CrPd2Pt8 [C2/m, no. 12] was studied in r2SCAN, where its nearest neighbours (Cr–Pt) equals 2.68 Å, its nearest neighbours (Pt–Pt) equals 2.72 Å and its nearest neighbours (Pd–Pt) equals 2.75 Å.

Within r2SCAN, TlAsF6 [R-3] is found to have a calculated least direct gap of 5.55 eV and a calculated band gap with spin-orbit coupling of 5.34 eV.

Within rev-vdW-DF2, Zr3SSe3Te2 [P3m1, no. 156] is found to have a density of states within about 0.2 eV of the Fermi level of 0.256 states/eV per atom.

ZrTiCSe [P6_3mc, no. 186] was studied in r2SCAN, where its states at the Fermi level per eV per atom of its element (Zr 4d) equals 0.31, its states at the Fermi level per eV per atom of its element (Ti 3d) equals 0.53, its states at the Fermi level per eV per atom of its element (C 2p) equals 0.026 and its states at the Fermi level per eV per atom of its element (Se 4p) equals 0.027.

AgO [P21/c] was studied in HSE06 + spin-orbit coupling, where its undoped Seebeck coefficient (best conducting, 600 K) equals -591 μV/K, its undoped Seebeck coefficient (best conducting, 900 K) equals -384 μV/K, its undoped Seebeck coefficient (second, 600 K) equals -4 μV/K, its undoped Seebeck coefficient (second, 900 K) equals -7 μV/K, its undoped Seebeck coefficient (third, 600 K) equals 320 μV/K and its undoped Seebeck coefficient (third, 900 K) equals 191 μV/K.

ReS2O9Cl [P-1, no. 2] was studied in r²SCAN+rVV10, where its mean electron mass equals 20.00 electron masses.

Hf3Co8Pd [R3m, no. 160] was studied in r2SCAN, where its elastic constant (C11) equals 271 GPa, its elastic constant (C12) equals 143 GPa, its elastic constant (C13) equals 126 GPa, its elastic constant (C33) equals 301 GPa, its elastic constant (C44) equals 46.6 GPa and its elastic constant (C14) equals -9.0 GPa.

Sc5HfC4 [C2/m, no. 12] was studied in r2SCAN, where its elastic constant (C11) equals 268 GPa, its elastic constant (C12) equals 60.5 GPa, its elastic constant (C13) equals 49.1 GPa, its elastic constant (C22) equals 279 GPa, its elastic constant (C23) equals 50.3 GPa and its elastic constant (C33) equals 217 GPa.

SrMg2N2(0001) (P-3m1) covered by La2O3(0001) (P-3m1) was studied in r²SCAN+rVV10, where its work of separation equals 0.87 J/m², its shortest distance across equals 2.00 Å and its interface dipole equals -0.14 eV.

HgZnSSe [P2/m] was studied in PET-OMat-S (machine-learned potential), where its lowest optical phonon at the zone centre (negative if imaginary) equals -142.7 cm⁻¹.

Cs2Ce2SnSe6 [C2/m, no. 12] was studied in r²SCAN+rVV10, where its distance to the next valence band equals 0.84 eV.

InS [C2/m, no. 12] was studied in r²SCAN+rVV10, where its elastic constant (C46) equals -4.7 GPa.

Within r2SCAN, Ba3CaN2F2 [Cm, no. 8] is found to have a net moment of 0.00 μB per atom.

Within r2SCAN, Cu2CdSiSe2S2 [Fmm2] is found to have a static permittivity of 10.3.

Within r2SCAN, Hf2RhAs [P2_1/m, no. 11] is found to have a reflectance (450 nm) of 42 %, a reflectance (550 nm) of 45 %, a reflectance (633 nm) of 45 % and a reflectance (650 nm) of 45 %.

Within r2SCAN, Mo2Fe3Co [P63/mmc] is found to have a nearest neighbours (Fe–Fe) of 2.36 Å, a nearest neighbours (Fe–Co) of 2.39 Å and a nearest neighbours (Mo–Fe) of 2.75 Å.

Within r2SCAN, TiW [Amm2, no. 38] (remark: metallic, and in good metals electrons carry most of the heat) is found to have an electronic thermal conductivity by Wiedemann Franz at 300 K of 26 W/(m K), a bulk over shear modulus of 2.75, a longitudinal sound speed of 5.03 km/s, a transverse sound speed of 2.49 km/s, a mean sound speed of 2.79 km/s, a Debye temperature of 330 K and a minimum lattice thermal conductivity of 0.87 W/(m K).

Within r²SCAN+rVV10, TiSi(110) (Pnma) covered by CoB(001) (Pnma) is found to have a work of separation of 3.69 J/m², a shortest distance across of 2.00 Å and a contact potential of 0.759 eV.

Within r2SCAN, Y2Zr4O11 [Cc, no. 9] is found to have a net moment of 0.00 μB per atom.

Within r2SCAN, a neutral N interstitial in IrCo6Pt [P-6m2] (24-atom cell) is found to have a largest shift of a host atom of 0.120 Å.

Within r²SCAN+rVV10, C11H11ClN5O7Re [P-1, no. 2] is found to have a volume of 11.1 Å³ per atom.

ZnS [P3m1, no. 156] was studied in r2SCAN, where its largest shear thickness coupling k2 equals 0.4 %, its largest clamped film e31f equals 0.16 C/m² and its largest harvesting figure equals 0.32 GPa.

Within r2SCAN, Pd2AsTe [P2_1/c, no. 14] is found to have a density of 8.75 g/cm³, an energy above competing phases of 48 meV/atom, a cohesive energy of 3.67 eV/atom and a states at Fermi level of 0.48 per eV per atom.

Within r²SCAN+U, InGaTiO5 [Pnma, no. 62] is found to have a density of 5.92 g/cm³.